First-principles data

Task: estimate the r²SCAN+U result for BaVO₃ [P6₃/mmc, hexagonal].
Answer: calculated bandgap energy 0.84 eV